First-principles data

* K3AsS4 in Pnma, #62, (001) surface plane, half a plane of S termination above 2 K, KS, 2 S, As, As, 2 S, KS, 2 K and 2 S, from the bulk band edges: r²SCAN+rVV10 VBM depth below vacuum 4.73 eV
* Cd3MgS4 in P3m1, #156: r²SCAN volume 24.7 A^3/atom
* Y3PdPt2In3 in P-62m: PBEsol + spin-orbit coupling rms Fermi velocity 0.39 ×10⁶ m/s, logarithmic average phonon frequency ω_log 12 meV, λ-weighted rms phonon frequency √⟨ω²⟩ 14 meV, product λ⟨ω²⟩ of electron-phonon coupling strength and mean-square phonon energy 85 meV², phonon energy at 50% of the integrated e-ph coupling strength λ 13 meV, maximum phonon energy 25 meV
* ZnNi4La2Ge3 in P-4m2, #115: AM05 (remark: doubtful: it includes the strain energy of another functional's geometry) ΔE_f -0.60 eV atom⁻¹
* Sc4Ga2Al5 in P2/m: r²SCAN Sc 3d electron count per atom (filled states) 1.9, mean energy of the filled scandium 3d states measured from the Fermi level -1.65 eV, Ga 4s electron count per atom (filled states) 1.1, mean energy of the filled gallium 4s states measured from the Fermi level -6.88 eV, Ga 4p electron count per atom (filled states) 2.4, mean energy of the filled gallium 4p states measured from the Fermi level -3.13 eV
* Ga9Rh2 in P2_1/c, #14: r²SCAN rhodium electric field gradient (V_zz) -1.42 ×10²¹ V/m², (V_xx − V_yy)/V_zz at the Rh site 0.85
* SnCu4 in I4/m, #87: HSE06 (remark: without LO-TO splitting) highest phonon wavenumber at q = 0 (without LO–TO splitting) 191 cm-1
* amorphous Hf65Pb25Si10 oxide: r²SCAN+rVV10 (remark: a learned potential made the glass) high-frequency dielectric constant 4.27, ε_s 18.4
* Sr3As2F in C2/c, #15: r²SCAN+rVV10 shifted to the HSE06 gap index of refraction along b at a wavelength of 589 nm 2.63, RI at 589 nm (38° from the c axis) 2.73, refractive index at 589 nm in a direction 48° from the a axis 3.27
* perovskite PbCaO3: r²SCAN net magnetization 0.00 Bohr magnetons per atom
* GaAg3I4 in P1, #1: r²SCAN+rVV10 net magnetization 0.00 Bohr magnetons per atom
* CuNb5 in P4/mmm, #123: r²SCAN Nb–Cu nearest-neighbor distance 2.74 Å, nearest-neighbour Nb–Nb distance 2.81 Å
* ZnK2Cl4 in I4/mmm, #139: PBEsol lowest q = 0 optical phonon frequency ν_opt (minus sign if imaginary) 54.70 cm-1
* CdHgGe2P3As in P1, on the lattice of ZnHgGe2P3As: HSE06 calculated E_gap 1.42 eV
* AgB4O6F in C2, #5, (001) surface plane, O termination above BO, from the bulk band edges: HSE06 VBM depth below vacuum 7.36 eV
* InHf5S8 in C2/m: r²SCAN avg. Bader vol. (In) 31.5 Å^3, avg. Bader vol. (Hf) 12.8 Å^3, avg. Bader vol. (S) 25.5 Å^3